Simulation summary

crystal	space group	method	result
tetragonal Mn4Fe5	I4/mmm, #139	DFT (r2SCAN)	cell volume 231.1 Å³; number of formula units Z 2
tetragonal Ti2Ta2Al5Ni	P4mm, #99	DFT (PBEsol)	cell volume 151.9 Å³; number of atoms in the cell 10
tetragonal TlInTe2	I4/mcm	DFT (r2SCAN)	cell volume (16 atoms) 545.6 Å³; volume per atom 34.10 Å³
hexagonal Mg2MoN2Cl	P-6m2, #187	PET-MAD-S 1.6 (machine-learned potential)	cell volume 77.17 Å³; number of atoms in the cell 6
GaO	P63/mmc	r²SCAN+rVV10	cell volume 105.4 Å³; number of formula units Z 4
orthorhombic NiSO4 (nickel sulfate)	Cmcm, #63	r²SCAN+U	cell volume (Z = 4) 257.0 Å³; volume per atom 10.71 Å³
tetragonal CaLaZn	I4mm, #107	SevenNet-l3i5 (machine-learned potential)	cell volume (Z = 2) 185.2 Å³
rhombohedral Tl3AsSe3 (thallium arsenic selenide)	R3m, #160	AM05	cell volume (hexagonal axes, Z = 3) 609.6 Å³
orthorhombic NbMo	Imm2, #44	DFT (PBEsol)	cell volume 260.2 Å³; number of atoms in the cell 16; volume per atom 16.26 Å³
orthorhombic Ca2SnO4 (calcium orthostannate)	Pnma, #62	DFT (r2SCAN)	cell volume 438.6 Å³; number of formula units Z 4; volume per atom 15.66 Å³
zinc-blende silver iodide	-	GFN1-xTB (tight binding)	cell volume (8 atoms) 287.7 Å³
shandite-type Pd3Tl2S2	-	r²SCAN+rVV10	cell volume (hexagonal axes, Z = 3) 413.7 Å³
rhombohedral BaNb2V2O11	R-3m, #166	DFT (r2SCAN)	cell volume (hexagonal axes, 48 atoms) 755.5 Å³; volume per atom 15.74 Å³
Ni3CuH	Pm-3m	DFT (r2SCAN)	cell volume 44.85 Å³; number of atoms in the cell 5; volume per atom 8.970 Å³
rhombohedral Hf2PSe2	R-3m, #166	r²SCAN+D3(BJ)-ATM	cell volume (hexagonal axes, 15 atoms) 330.4 Å³
monoclinic TaNb2O4(PO4)2F	P21/c, #14	r²SCAN+rVV10	cell volume 515.2 Å³; number of atoms in the cell 36
tetragonal Ca3Y	P4/nmm, #129	DFT (r2SCAN)	cell volume 323.0 Å³; number of atoms in the cell 8
tetragonal RhCoP	P4/nmm, #129	DFT (PBEsol)	cell volume (6 atoms) 69.58 Å³
rhombohedral Ti4CrFe2Cu	R3m, #160	DFT (PBE)	cell volume (hexagonal axes, Z = 3) 323.9 Å³
hexagonal Cd4Ca4AsP3Cl4	P-6m2, #187	PBE+D4	cell volume 438.9 Å³; number of formula units Z 1; volume per atom 27.43 Å³
cubic Sc2Pt6B	Fm-3m, #225	OFR2	cell volume 542.3 Å³; number of formula units Z 4
Tl2U2HfTe6	C2/m	r²SCAN+rVV10	cell volume (Z = 2) 792.7 Å³
tetragonal Al3PAs2	I-4m2, #119	DFT (r2SCAN)	cell volume 264.9 Å³; number of formula units Z 2
HgZnSeTe	P3m1	DFT (r2SCAN)	cell volume 347.8 Å³; number of atoms in the cell 12; volume per atom 28.98 Å³